formula, space group, functional, remark, result
Mg₂AuInS₄, No. 8, HSE06 hybrid DFT, -, unit cell volume (Z = 2) 377.3 Å³
C10H6N2S3, P21, r2SCAN+rVV10, -, unit cell volume 493.5 Å³; number of formula units Z 2; volume per atom 11.75 Å³
KTl₂BiF₆, No. 225, r2SCAN meta-GGA, -, unit cell volume 842.4 Å³; number of atoms in the cell 40
SrZrO₃, No. 99, r2SCAN meta-GGA, -, unit cell volume (5 atoms) 71.63 Å³
Co₇P₅As₂, No. 36, DFT (PBE), -, unit cell volume 700.6 Å³; number of atoms in the cell 56
In₂Al₄Se₃S₃, No. 8, r2SCAN+rVV10, -, unit cell volume (Z = 2) 604.5 Å³
HfCuGaAl, No. 47, HSE12s, -, unit cell volume 64.37 Å³; number of atoms in the cell 4; volume per atom 16.09 Å³
HfZr₂S₄Se₂, No. 164, rev-vdW-DF2, -, unit cell volume (Z = 1) 208.2 Å³; volume per atom 23.14 Å³
LaGeP₂, No. 1, r2SCAN+rVV10, -, unit cell volume 364.0 Å³; number of atoms in the cell 16
Ni3TiSb2(PO4)6, R3, r2SCAN+U, -, unit cell volume (hexagonal axes) 1350 Å³; number of formula units Z 3
orthorhombic Bi₂S₃, -, PBE+D3(BJ), -, unit cell volume (Z = 4) 485.5 Å³; volume per atom 24.28 Å³
fluorite-type LaH₂, No. 225, DFT-LDA, -, unit cell volume (Z = 4) 171.9 Å³; volume per atom 14.32 Å³
Au₂PbPSb, No. 38, DFT (PBE), -, unit cell volume 532.1 Å³; number of formula units Z 4
Y₆Pt₅Au, No. 65, r2SCAN meta-GGA, -, unit cell volume (24 atoms) 513.6 Å³
CsAlGe₃O₈, No. 164, r2SCAN+rVV10, -, unit cell volume (13 atoms) 201.5 Å³; volume per atom 15.50 Å³
Mg₂ZrTiO₆, No. 14, DFT (PBEsol), -, unit cell volume 211.5 Å³; number of formula units Z 2; volume per atom 10.58 Å³
Pb(OH)I, No. 62, DFT (PBE), -, unit cell volume (Z = 4) 365.6 Å³; volume per atom 22.85 Å³
TaZrWMo, P4mm, HSE06 hybrid DFT, -, unit cell volume 70.20 Å³; number of atoms in the cell 4
Cu₃VO₄, No. 121, HSE06 hybrid DFT, -, unit cell volume (Z = 2) 189.8 Å³
FePtNi, No. 107, HSE06 hybrid DFT, doubtful: it relaxed to a cell whose proportions differ from the given one's by over 8%, unit cell volume (6 atoms) 78.69 Å³
Ta5W, C2/m, r2SCAN meta-GGA, -, unit cell volume (Z = 2) 211.8 Å³
CaPt₂Ga₂, No. 139, r2SCAN+rVV10, -, unit cell volume (10 atoms) 187.5 Å³
InAl2AsSb2, I-4m2, PET-MAD-S 1.6 (machine-learned potential), -, unit cell volume 345.8 Å³; number of atoms in the cell 12; volume per atom 28.82 Å³
AuZn2AlTe4, I-42m, rev-vdW-DF2, -, unit cell volume 482.6 Å³; number of atoms in the cell 16